Simulation summary

cubic MoMn<sub>3</sub>N (space group No. 221); r2SCAN meta-GGA; cell volume V (Z = 1): 60.45 Å³
trigonal Sc<sub>3</sub>As<sub>2</sub>Se (space group No. 164); PET-MAD-S 1.6 (machine-learned potential); cell volume V: 123.3 Å³; number of formula units Z: 1; volume per atom: 20.55 Å³
trigonal BaInGeH (space group No. 156); vdW-DF3-opt2; cell volume V (4 atoms): 94.06 Å³
B2 RuTa (space group No. 221); LAK; cell volume V (Z = 1): 32.70 Å³; volume per atom: 16.35 Å³
rhombohedral K<sub>2</sub>Ag<sub>2</sub>Cd (space group No. 166); r2SCAN meta-GGA; cell volume V (hexagonal axes): 601.4 Å³; number of atoms in the cell: 15; volume per atom: 40.09 Å³
orthorhombic Ge<sub>2</sub>Sn<sub>2</sub>STe<sub>3</sub> (space group No. 47); DFT (PBEsol); cell volume V: 212.2 Å³; number of formula units Z: 1
tetragonal CoGa<sub>3</sub> (space group No. 136); vdW-DF-cx; cell volume V (Z = 4): 245.0 Å³
rhombohedral KTlPb<sub>2</sub>Cl<sub>6</sub> (space group No. 146); r2SCAN+rVV10; cell volume V (hexagonal axes): 961.8 Å³; number of formula units Z: 3
tetragonal ZrSe (space group No. 129); HSE06 hybrid DFT; cell volume V (Z = 2): 81.42 Å³
hexagonal TmIr<sub>3</sub>B<sub>4</sub> (space group No. 176); DFT (PBE); cell volume V (Z = 2): 180.3 Å³; volume per atom: 11.27 Å³
orthorhombic Ca<sub>2</sub>RhAgGa (space group No. 44); MACE-MPA-0 (machine-learned potential); cell volume V: 225.7 Å³; number of atoms in the cell: 10
orthorhombic SnGeO<sub>4</sub> (space group No. 65); SevenNet-l3i5 (machine-learned potential); cell volume V: 133.8 Å³; number of atoms in the cell: 12
Y2CdGe2 (space group P4/mbm); r2SCAN meta-GGA; cell volume V (10 atoms): 223.5 Å³
orthorhombic Sc<sub>2</sub>InN<sub>3</sub> (space group No. 63); r2SCAN meta-GGA; cell volume V: 283.5 Å³; number of formula units Z: 4
Ta3TiV4Si4 (space group I4mm); r2SCAN meta-GGA; cell volume V: 347.7 Å³; number of atoms in the cell: 24
Ba6Ge25 (space group P4132); r2SCAN+rVV10; cell volume V (Z = 4): 3084 Å³